r2SCAN, harmonic, at constant volume predicts that B21N5O24 (space group R32, rhombohedral) (remark: relaxed again to a c axis 10% shorter than its try's) has a harmonic heat capacity at 298 K by r2SCAN of 585 J/(mol K).

PBEsol+DMFT gives CoCu (space group P-3m1, trigonal) (pressure: 5 GPa) an electronic heat capacity coefficient γ of 15.340 mJ/(mol K²).